DFT results

amorphous Fe71B19Cr10
functional: DFT (r2SCAN)
remark: a learned potential made the glass
dens.: 7.245 g/cm³
average coordination number: 12.26
average nearest-neighbor bond length: 2.487 Å
energy of formation: 0.085 eV/atom

Sr2Pd4BiSb3 [P-4m2]
functional: DFT (r2SCAN)
crystallographic density Dx: 8.15 g/cm³